Calculated properties

Ni₄LaSb₁₂ (Im-3)
functional: r2SCAN
states at Fermi level with spin-orbit coupling: 0.68 per eV per atom

BiSnMg₁₄ (Amm2)
functional: r2SCAN
states at Fermi level with spin-orbit coupling: 0.38 per eV per atom

Au₂CaP (Cm)
functional: r2SCAN
states at Fermi level with spin-orbit coupling: 0.41 per eV per atom

Ag₂Pd₃Sb₂ (R-3m)
functional: r2SCAN
states at Fermi level with spin-orbit coupling: 0.21 per eV per atom

RhOsSc₂ (Fm-3m)
functional: r2SCAN
states at Fermi level with spin-orbit coupling: 0.50 per eV per atom
cohesive energy with spin-orbit coupling: 5.99 eV/atom

YHfAg6 (Pmm2)
functional: r2SCAN
states at Fermi level with spin-orbit coupling: 0.44 per eV per atom

ordered Sr₀.₂Ca₀.₈Au (P4/mmm)
functional: r2SCAN
states at Fermi level with spin-orbit coupling: 0.65 per eV per atom